Task: estimate the r2SCAN meta-GGA result for Sr2MgPtO6 (Fm-3m).
Answer: oxygen electric field gradient (EFG) asymmetry parameter 0.01, O quadrupolar coupling constant CQ (absolute value) 6.11 MHz and highest zero-field quadrupole resonance frequency of the O nuclei 1.83 MHz

Task: estimate the r2SCAN+U result for cubic LaMn₃Ti₄O₁₂ (No. 204).
Answer: titanium electric field gradient (EFG) asymmetry parameter 0.00, Ti quadrupolar coupling constant CQ (absolute value) 11.3 MHz, highest zero-field quadrupole resonance frequency of the Ti nuclei 2.42 MHz, principal EFG component Vzz at the O site -1.02 ×10²¹ V/m², oxygen electric field gradient (EFG) asymmetry parameter 0.36 and O quadrupolar coupling constant CQ (absolute value) 0.630 MHz

Q: What does r2SCAN+rVV10 give for orthorhombic ordered GeTe₀.₅Se₀.₂₅S₀.₂₅ (No. 42)?
A: The tellurium electric field gradient (EFG) asymmetry parameter is 0.93, the principal EFG component Vzz at the Se site is -5.36 ×10²¹ V/m², the selenium electric field gradient (EFG) asymmetry parameter is 0.13, the principal EFG component Vzz at the S site is 4.85 ×10²¹ V/m² and the sulfur electric field gradient (EFG) asymmetry parameter is 0.30.

Q: What does r2SCAN meta-GGA give for orthorhombic AgBi₂IrO₈ (No. 65)?
A: The silver electric field gradient (EFG) asymmetry parameter is 0.99, the principal EFG component Vzz at the Bi site is 18.5 ×10²¹ V/m², the Bi quadrupolar coupling constant CQ (absolute value) is 188 MHz and the highest zero-field quadrupole resonance frequency of the Bi nuclei is 31.3 MHz.

Task: estimate the r2SCAN meta-GGA result for hexagonal Hf₃Ti₂Ir₃ (No. 193).
Answer: hafnium electric field gradient (EFG) asymmetry parameter 0.96, principal EFG component Vzz at the Ti site 3.09 ×10²¹ V/m² and titanium electric field gradient (EFG) asymmetry parameter 0.00

Task: estimate the r2SCAN meta-GGA result for tetragonal NbPt₄Be₃ (No. 123).
Answer: niobium electric field gradient (EFG) asymmetry parameter 0.00

Q: What does r2SCAN meta-GGA give for Ag4AuO4 (I4/m)?
A: The silver electric field gradient (EFG) asymmetry parameter is 0.70, the principal EFG component Vzz at the O site is -9.90 ×10²¹ V/m², the oxygen electric field gradient (EFG) asymmetry parameter is 0.73, the O quadrupolar coupling constant CQ (absolute value) is 6.13 MHz and the highest zero-field quadrupole resonance frequency of the O nuclei is 1.70 MHz.

Task: estimate the r2SCAN meta-GGA result for rhombohedral Y₂Au₄Al (No. 166).
Answer: yttrium electric field gradient (EFG) asymmetry parameter 0.00, principal EFG component Vzz at the Al site 3.04 ×10²¹ V/m², aluminum electric field gradient (EFG) asymmetry parameter 0.00, Al quadrupolar coupling constant CQ (absolute value) 10.8 MHz and highest zero-field quadrupole resonance frequency of the Al nuclei 3.23 MHz

Q: What does r2SCAN meta-GGA give for hexagonal SmAuGe (No. 186)?
A: The germanium electric field gradient (EFG) asymmetry parameter is 0.00.

Q: What does r2SCAN meta-GGA give for tetragonal TbPt₂Si₂ (No. 139)?
A: The silicon electric field gradient (EFG) asymmetry parameter is 0.00.

Task: estimate the r2SCAN meta-GGA result for Y2ZrRhPt2Zn3 (Amm2).
Answer: yttrium electric field gradient (EFG) asymmetry parameter 0.99, principal EFG component Vzz at the Zr site 2.40 ×10²¹ V/m², zirconium electric field gradient (EFG) asymmetry parameter 0.38, Zr quadrupolar coupling constant CQ (absolute value) 10.2 MHz and highest zero-field quadrupole resonance frequency of the Zr nuclei 2.99 MHz

Task: estimate the r2SCAN+rVV10 result for cubic ordered Cs₀.₂₅Li₀.₇₅CaBr₃ (No. 204).
Answer: calcium electric field gradient (EFG) asymmetry parameter 0.00, Ca quadrupolar coupling constant CQ (absolute value) 0.387 MHz, highest zero-field quadrupole resonance frequency of the Ca nuclei 0.083 MHz, principal EFG component Vzz at the Br site -8.14 ×10²¹ V/m², bromine electric field gradient (EFG) asymmetry parameter 0.65 and Br quadrupolar coupling constant CQ (absolute value) 60.8 MHz

Q: What does r2SCAN+rVV10 give for Hg3HfSe2Cl6 (P21/c)?
A: The hafnium electric field gradient (EFG) asymmetry parameter is 0.66, the principal EFG component Vzz at the Se site is -12.3 ×10²¹ V/m² and the selenium electric field gradient (EFG) asymmetry parameter is 0.21.

Task: estimate the r2SCAN meta-GGA result for NbPt12In3 (P4/mmm).
Answer: niobium electric field gradient (EFG) asymmetry parameter 0.00

Q: What does r2SCAN+rVV10 give for tetragonal Ba₂S (No. 136)?
A: The barium electric field gradient (EFG) asymmetry parameter is 0.05 and the sulfur electric field gradient (EFG) asymmetry parameter is 0.49.

Task: estimate the r2SCAN meta-GGA result for Sc2InS4 (Fd-3m).
Answer: sulfur electric field gradient (EFG) asymmetry parameter 0.00, S quadrupolar coupling constant CQ (absolute value) 12.3 MHz and highest zero-field quadrupole resonance frequency of the S nuclei 6.15 MHz